Computed values

2D heterostructure phosphorene/MgPSe₃ by r2SCAN+rVV10 with HSE06 band edges → electron barrier from the lower sheet into the upper -0.274 eV